DFT results

Calculations on SrSiTeO6 in P-6c2 (same cell size and shape as BaSiTeO6) with r2SCAN yield a frequency of the lowest Γ-point optical mode (negative values denote imaginary frequencies) of 47.24 cm^-1, a mean high-frequency relative permittivity of 3.067, a n_∞ (orientational average) of 1.751 and a n_e − n_o of -0.128.
With PBEsol, we obtain for NiCoGe4 in R-3m a frequency of the lowest Γ-point optical mode (negative values denote imaginary frequencies) of 76.70 cm^-1.
With PBEsol, we obtain for B2Al2NP3 in C2 a frequency of the lowest Γ-point optical mode (negative values denote imaginary frequencies) of 196.0 cm^-1.
Calculations on ZrBa2S2Te2 in I4/mmm with r2SCAN yield a frequency of the lowest Γ-point optical mode (negative values denote imaginary frequencies) of 50.76 cm^-1.
Calculations on InScYMg in F-43m with HSE06 yield a frequency of the lowest Γ-point optical mode (negative values denote imaginary frequencies) of 141.5 cm^-1.
Calculations on Cd5SSe3Te in R3m with r2SCAN yield a frequency of the lowest Γ-point optical mode (negative values denote imaginary frequencies) of 22.01 cm^-1.
With PET-OMAD-S (machine-learned potential), we obtain for AgCa in Cmcm a frequency of the lowest Γ-point optical mode (negative values denote imaginary frequencies) of 83.42 cm^-1.
Calculations on HgSrBaSb2 in Cmc2_1 with MACE-MPA-0 (machine-learned potential) yield a frequency of the lowest Γ-point optical mode (negative values denote imaginary frequencies) of 29.87 cm^-1.
With r2SCAN, we obtain for tetragonal barium titanate in P4mm a frequency of the lowest Γ-point optical mode (negative values denote imaginary frequencies) of -126.3 cm^-1, a mean high-frequency relative permittivity of 5.455, a n_∞ (orientational average) of 2.336 and a n_e − n_o of -0.153. When it is measured, the electronic permittivity is 5.4, the refractive index is 2.365 (at 546 nm) and the size of the birefringence is 0.07 (single crystal).
With CHGNet 0.3.0 (machine-learned potential), we obtain for LuScV2O8 in I-4m2 a frequency of the lowest Γ-point optical mode (negative values denote imaginary frequencies) of 83.25 cm^-1.
With r2SCAN, we obtain for Ga2S3 in Imm2 a frequency of the lowest Γ-point optical mode (negative values denote imaginary frequencies) of 87.27 cm^-1.
With PBEsol, we obtain for Ag6TeO6 in R-3 a frequency of the lowest Γ-point optical mode (negative values denote imaginary frequencies) of 50.98 cm^-1.
With PBEsol, we obtain for Ga4InCuTe8 in P-42m a frequency of the lowest Γ-point optical mode (negative values denote imaginary frequencies) of 38.59 cm^-1, a κ_l,avg (300 K) of 3.021 W/m-K, a phonon thermal conductivity κ_ph in the plane normal to c at 300 K of 3.328 W/m-K, a lattice thermal conductivity in the c direction at 300 K of 2.409 W/m-K and an average lattice thermal conductivity of the isotopically pure crystal at 300 K of 3.065 W/m-K.
Calculations on AuNa4HCl2 in P2/m with HSE06 yield a frequency of the lowest Γ-point optical mode (negative values denote imaginary frequencies) of -61.68 cm^-1.
With PBEsol, we obtain for YOs2P2 in I4/mmm a frequency of the lowest Γ-point optical mode (negative values denote imaginary frequencies) of 52.63 cm^-1.
With r2SCAN, we obtain for BiPdCe in P6_3/mmc a frequency of the lowest Γ-point optical mode (negative values denote imaginary frequencies) of -61.63 cm^-1.
With r2SCAN, we obtain for indium antimonide in Cmcm a frequency of the lowest Γ-point optical mode (negative values denote imaginary frequencies) of 16.97 cm^-1.
Calculations on CoRuVSi3 in R3m (ε_biax = -2% in the (0001) plane) with r2SCAN yield a frequency of the lowest Γ-point optical mode (negative values denote imaginary frequencies) of 168.2 cm^-1.
Calculations on CuNa2PS4 in I-42m with HSE06 yield a frequency of the lowest Γ-point optical mode (negative values denote imaginary frequencies) of 67.30 cm^-1.
Calculations on NbTi2Si2 in P4/mbm (uniaxial strain ε = +1.5% along [110]) with PET-OMat-S (machine-learned potential) yield a frequency of the lowest Γ-point optical mode (negative values denote imaginary frequencies) of 130.4 cm^-1.
With PET-MAD-S 1.6 (machine-learned potential), we obtain for GaAgHf4 in I422 a frequency of the lowest Γ-point optical mode (negative values denote imaginary frequencies) of 78.18 cm^-1.
Calculations on Cd5SSe2Te2 in R3m with r2SCAN yield a frequency of the lowest Γ-point optical mode (negative values denote imaginary frequencies) of 14.79 cm^-1.
Calculations on NiSbO2 in C222_1 (uniaxial strain ε = +1% along [100]) with r2SCAN yield a frequency of the lowest Γ-point optical mode (negative values denote imaginary frequencies) of 60.71 cm^-1.
Calculations on WTi2Ge2Si4 in C222 with PBEsol yield a frequency of the lowest Γ-point optical mode (negative values denote imaginary frequencies) of 120.3 cm^-1, an EPC constant λ of 0.241 and a conduction-electron mean free path at 300 K of 14.08 nm.